## W2GeSi3 [P2_1/m], aluminum-for-germanium substitution, 1 of 4 replaced
PBEsol results
substitution energy E_sub: -0.47 eV

## Ta5VPt2 [P-4m2], Pd substituting for Pt, 1 in 8
PBEsol results
substitution energy E_sub: 1.04 eV

## Ag2HgSnSe2Te2 [C2], lead-for-silver substitution, 1 of 8 replaced
PBEsol results
substitution energy E_sub: 0.14 eV

## MgGeP2 [I-42d], Cd substituting for Ge, 1 in 8
r²SCAN results
substitution energy E_sub: 2.13 eV

## HgZnSTe [P6_3mc], iodine-for-tellurium substitution, 1 of 8 replaced
HSE06 results
remark: doubtful: it includes the strain energy of another functional's geometry
substitution energy E_sub: 0.53 eV

## CoNi2Ga6 [P-3m1], lithium-for-nickel substitution, 1 of 8 replaced
PET-OMat-S (machine-learned potential) results
substitution energy E_sub: 0.81 eV

## AlB2-type scandium diboride [P6/mmm], lutetium-for-scandium substitution, 1 of 18 replaced
MS1 results
remark: doubtful: it includes the strain energy of another functional's geometry
substitution energy E_sub: 0.53 eV

## Ba2AuSn3 [Fmmm], platinum-for-gold substitution, 1 of 4 replaced
N12 results
remark: doubtful: it includes the strain energy of another functional's geometry
substitution energy E_sub: -0.28 eV

## NbMnPt14 [P4/mmm], aluminum-for-platinum substitution (site 1 of 5), 1 of 28 replaced
r²SCAN results
remark: doubtful: it includes the strain energy of another functional's geometry
substitution energy E_sub: -2.90 eV

## fluorite-type cobalt disilicide, chromium-for-cobalt substitution, 1 of 8 replaced
PET-OMat-S (machine-learned potential) results
substitution energy E_sub: 1.86 eV

## Ni2AuSn4 [R-3m], zinc-for-nickel substitution, 1 of 8 replaced
r²SCAN+rVV10 results
remark: doubtful
substitution energy E_sub: 1.02 eV

## Si11C3 [Cm], arsenic-for-silicon substitution (site 7 of 11), 1 of 33 replaced
r²SCAN+SOC results
remark: doubtful: it includes the strain energy of another functional's geometry
substitution energy E_sub: 0.07 eV

## ScMnRh2 [P4/mmm], titanium-for-scandium substitution, 1 of 8 replaced
r²SCAN results
substitution energy E_sub: 0.03 eV

## delafossite copper(I) aluminate [R-3m], zinc-for-aluminum substitution, 1 of 7 replaced
r²SCAN+D3(BJ)-ATM results
remark: doubtful: it includes the strain energy of another functional's geometry
substitution energy E_sub: 4.88 eV

## NbPd2 [Immm], Zn substituting for Pd, 1 in 18
PBEsol results
substitution energy E_sub: 0.32 eV

## Ti5VN3 [Cmmm], O substituting for N (site 4 of 4), 1 in 12
HSE06 results
substitution energy E_sub: -1.30 eV